DFT results

## triclinic Li2(B2H7)(BH4) (space group P1)
r2SCAN meta-GGA results
net magnetic moment per formula unit: 0.00 μB

## Tl2AgMnCl5 (space group Cmc21)
r²SCAN+U+rVV10 results
net magnetic moment per formula unit: 0.00 μB

## monoclinic Li8Hg3S6 (space group C2)
r2SCAN meta-GGA results
net magnetic moment per formula unit: 0.00 μB

## Tl4In2Se5 (space group P4132)
HSE06+D3 results
net magnetic moment per formula unit: 0.00 μB

## SrOsFeSe6 (space group P-31m)
r2SCAN meta-GGA results
remark: not the ground state; doubtful: the cells may differ in a second way, such as a distortion that only some of them made, so their differences needn't come from the stated change
net magnetic moment per formula unit: 2.75 μB

## orthorhombic ThRu2P2 (space group Pnma)
r2SCAN meta-GGA results
net magnetic moment per formula unit: 0.00 μB

## monoclinic MnNi8Cu2 (space group C2/m)
r2SCAN meta-GGA results
remark: another spin order may be lower
net magnetic moment per formula unit: 8.65 μB

## ThTiGeO6 (space group Cm)
r²SCAN+rVV10 results
net magnetic moment per formula unit: 0.00 μB

## cubic Cu6SiO8 (space group F-43m)
optB86b-vdW+U results
remark: another spin order may be lower
net magnetic moment per formula unit: 6.03 μB

## TmMn2Ge (space group Cmcm)
r2SCAN meta-GGA results
remark: 4f moments left out
net magnetic moment per formula unit: 0.00 μB

## trigonal K2Mo3Se7 (space group P321)
r2SCAN meta-GGA results
net magnetic moment per formula unit: 0.00 μB

## orthorhombic IrBeB (space group Pnma)
HSE06 hybrid DFT results
net magnetic moment per formula unit: 0.00 μB